First-principles data

When tetragonal Ba1 O4 S1 [I-42m] is calculated with r2SCAN meta-GGA, the cell volume is 199.6 Å³ and the number of formula units Z is 2.

We ran r2SCAN meta-GGA on rhombohedral Cs1 O6 Te2 [R-3m] and found that its cell volume (hexagonal axes, Z = 6) is 847.3 Å³.

When cubic Co1 Se1 [F-43m] is calculated with r2SCAN+rVV10, the cell volume (8 atoms) is 165.4 Å³.

We ran r2SCAN meta-GGA on orthorhombic As4 Ge4 Ir6 S9 [Cmc2_1] and found that its cell volume is 1581 Å³ and its number of atoms in the cell is 92.

We ran r2SCAN meta-GGA on tetragonal As2 Ba1 Cu1 Ti1 [I-4m2] and found that its cell volume (Z = 2) is 225.8 Å³ and its volume per atom is 22.58 Å³.

When monoclinic Cd1 S3 Se1 Zn3 [Cm] is calculated with r2SCAN meta-GGA, the cell volume is 346.6 Å³ and the number of formula units Z is 2.

We ran rigid-ion Morse (force field) on t-ZrO2 (remark: doubtful) and found that its cell volume (6 atoms) is 66.04 Å³ and its volume per atom is 11.01 Å³.

We ran DFT-LDA on β-Ge3N4 [P63/m] and found that its cell volume (14 atoms) is 174.4 Å³.

When NiCo3ScO8 [C2/m] is calculated with r2SCAN+U, the cell volume (Z = 2) is 280.3 Å³.

When orthorhombic Hg2 Mo1 O6 Se1 [Pbcm] is calculated with r2SCAN meta-GGA, the cell volume is 631.6 Å³ and the number of atoms in the cell is 40.

We ran MACE-MPA-0 (machine-learned potential) on orthorhombic Al6 Ni1 Pt1 Ti4 [Imm2] and found that its cell volume is 364.8 Å³ and its number of formula units Z is 2.

When CaIrO3-type MgGeO3 is calculated with rigid-ion Morse (force field), the cell volume (20 atoms) is 187.9 Å³.

We ran DFT (PBEsol) on VSiC2 [P3m1] and found that its cell volume is 130.2 Å³, its number of atoms in the cell is 12 and its volume per atom is 10.85 Å³.

When GaAlN2 [R-3m] is calculated with revPBE+D3, the cell volume (hexagonal axes) is 107.3 Å³ and the number of atoms in the cell is 12.

We ran r2SCAN+rVV10 on orthorhombic Ba2 Ca1 Ga1 Te5 [Cmc2_1] and found that its cell volume (Z = 4) is 1275 Å³.

We ran r2SCAN+D4 on monoclinic As1 Cl1 Te1 [P2_1/c] and found that its cell volume is 329.5 Å³ and its number of atoms in the cell is 12.

When cubic Ca3 Cd1 F8 [Pm-3m] is calculated with DFT (PBEsol), the cell volume is 159.3 Å³, the number of formula units Z is 1 and the volume per atom is 13.28 Å³.

We ran HSE06 hybrid DFT on tetragonal Au1 Nb1 [P4/mmm] and found that its cell volume (Z = 1) is 34.40 Å³.

We ran DFT (PBEsol) on tetragonal I4 In1 K3 [I4/mmm] and found that its cell volume is 672.8 Å³ and its number of formula units Z is 2.

We ran HSE06 hybrid DFT on orthorhombic Pb5 Ru1 Sn3 [Amm2] and found that its cell volume (18 atoms) is 489.9 Å³ and its volume per atom is 27.21 Å³.

We ran r2SCAN meta-GGA on tetragonal B2 Cr1 [I4_1/amd] and found that its cell volume (Z = 4) is 93.24 Å³ and its volume per atom is 7.770 Å³.

When YZn3PAs2 [P-6m2] is calculated with PET-OMAD-S (machine-learned potential), the cell volume is 177.1 Å³ and the number of formula units Z is 1.

When hexagonal O6 Pb1 Sn2 Sr1 [P-6m2] is calculated with DFT (PBEsol), the cell volume (10 atoms) is 150.2 Å³.

When triclinic Be15 Ge15 N32 Sc2 [P1] is calculated with r2SCANh, the cell volume (64 atoms) is 604.2 Å³.

When tetragonal Hf1 O4 Ta1 [P-42_1m] is calculated with mBEEF, the cell volume (12 atoms) is 144.2 Å³.

We ran r2SCAN+rVV10 on Ag3VS4 [P-43m] and found that its cell volume (8 atoms) is 175.0 Å³.

When orthorhombic Fe2 O1 S2 Sr1 [Pmmn] is calculated with SevenNet-0 (machine-learned potential), the cell volume is 250.3 Å³, the number of atoms in the cell is 12 and the volume per atom is 20.86 Å³.

We ran SevenNet-0 (machine-learned potential) on Pd4GeSi3 [P21/m] and found that its cell volume is 244.5 Å³, its number of atoms in the cell is 16 and its volume per atom is 15.28 Å³.

When cubic Nb1 S3 Sr1 [Pm-3m] is calculated with DFT (PBEsol), the cell volume is 110.0 Å³ and the number of formula units Z is 1.

When Rh3Pt [C2/m] is calculated with r2SCAN meta-GGA, the cell volume (8 atoms) is 112.9 Å³.

When Si5C4Ge [P3m1] is calculated with DFT-LDA, the cell volume is 120.6 Å³ and the number of atoms in the cell is 10.

When rhombohedral C3 Fe6 N2 [R-3m] is calculated with MACE-MPA-0 (machine-learned potential) (remark: doubtful: it relaxed to a cell whose proportions differ from the given one's by over 8%), the cell volume (hexagonal axes, Z = 3) is 309.5 Å³ and the volume per atom is 9.378 Å³.